First-principles data

| Compound | Symmetry | Method | Remark | Magnetic moment [μB/formula unit] |
|---|---|---|---|---|
| β-chromium oxyhydroxide | #31 | r²SCAN+rVV10 | - | 0.00 |
| SnAuLu | #216 | r²SCAN+rVV10 | - | 0.00 |
| MoSn₄O₁₁ | #2 | r2SCAN meta-GGA | - | 0.00 |
| MgNbAu2 | Fm-3m | r2SCAN meta-GGA | - | 0.00 |
| Y₄C₅ | #55 | r²SCAN+rVV10 | - | 0.00 |
| Nb₃S₄ | #51 | r2SCAN meta-GGA | - | 0.00 |
| CaMg3Nb5 | P3m1 | r2SCAN meta-GGA | - | 1.68 |
| Y₂Ge | #140 | r2SCAN meta-GGA | the magnetic order is undecided | 1.94 |
| Sn₂In₂La₅ | #64 | r2SCAN meta-GGA | - | 1.56 |
| Co3Pt | Pmmn | WC | - | 5.47 |
| ZrHfSb | #62 | r2SCAN meta-GGA | - | 0.00 |
| Ga₂Fe₄O₉ | #9 | r²SCAN+U | - | 0.00 |
| FeAl2O4 | Fd-3m | RPBE | in its own antiferromagnetic order | 0.00 |
| Ca₅Ge₃ | #140 | DFT (PBEsol) | - | 0.00 |
| VWSe₂Te₂ | #156 | r²SCAN+rVV10 | another spin order may be lower | 0.99 |
| Rh₃Ni₃LuAs₄ | #187 | r2SCAN meta-GGA | - | 0.00 |
| FeMn | #221 | OFR2 | other calculations of this phase find no net moment | 3.08 |
| Na₂Ni₃P₂O₁₀H₂ | #12 | r²SCAN+U | - | 0.00 |
| Bi₈Sn₂CuIr₄Co₅Zr₁₀ | #81 | r2SCAN meta-GGA | - | 0.00 |
| GaCr₁₅ | #221 | r2SCAN meta-GGA | - | 2.99 |
| Hf2V3Os | R-3m | r2SCAN meta-GGA | - | 0.00 |
| GaCdSbTe | #29 | r²SCAN+rVV10 | - | 0.00 |
| PtLa | #194 | r2SCAN meta-GGA | - | 0.00 |
| InTa₁₁Si₂₄ | #5 | r2SCAN meta-GGA | - | 0.00 |
| Ru₄Ag₃InCo₂ | #38 | DFT (PBEsol) | another spin order may be lower | 1.83 |
| Np2In5Sn | P4/mmm | r2SCAN meta-GGA | - | 0.00 |
| ZnCoPtZr | #119 | optB88-vdW | another spin order may be lower | 1.02 |
| VIn₂O₅ | #63 | r²SCAN+U | - | 0.00 |
| Sn₈Cd₃Be₄MoP₁₆ | #82 | r2SCAN meta-GGA | - | 0.00 |
| MoZrLi₂O₆ | #146 | r²SCAN+U | - | 0.00 |
| CuCdO₂ | #122 | r2SCAN meta-GGA | another spin order may be lower | 1.00 |
| Co3AlFe2 | P-3m1 | MS2 | - | 9.99 |